{"formula": "Mn2Pd3Au4", "sg": "C2/m", "xc": "r²SCAN", "modulus of rigidity (G) [GPa]": 46.5, "elastic modulus [GPa]": 127, "Poisson's ratio σ": 0.36, "calculated density [g/cm³]": 14, "inverse volume compressibility [GPa]": 152, "universal elastic anisotropy (A_U)": 0.88}
{"formula": "CaIr2P2", "sg": "P3221, no. 154", "xc": "r²SCAN", "K_0 [GPa]": 149}
{"formula": "K2Tl2P2S6", "sg": "C2/m, no. 12", "xc": "r2SCAN+rVV10", "3p-projected electron count per S site in the occupied bands": 4.7, "occupied S 3p band centre relative to the VBM [eV]": -2.03}
{"formula": "α-ZrSi", "case": "(100) slab, terminated by Zr over Si", "xc": "r²SCAN", "surface relaxation Δz of the outer Zr atoms (relative to the slab center, outward positive) [Å]": -0.28}
{"formula": "SrCa(CO3)2", "sg": "Pmc21, no. 26", "case": "(010) slab", "xc": "the study of adsorption in HSE06+D4 (starting from r2SCAN's structures)", "E_ads of CO (HSE06+D4) [eV]": -0.31}
{"formula": "Fr2NaLaBr6", "sg": "Fm-3m, no. 225", "xc": "r2SCAN+rVV10", "frequency of the uppermost Br NQR line [MHz]": 15.8}
{"formula": "K2SrP4O12", "sg": "I-4, no. 82", "case": "La-on-Sr substitution (LaSr), in the growth that favours it most", "xc": "r2SCAN with HSE06 band edges", "remark": "further charges may be stable", "E_form (E_F at midgap) [eV]": -0.23}
{"formula": "NbAsO4", "sg": "Pna21", "xc": "r2SCAN shifted to the HSE06 gap", "real part of the refractive index for E ∥ a at 589 nm": 2.33, "refractive index along the b axis at 589 nm": 2.28, "refractive index n_c at 589 nm": 2.22}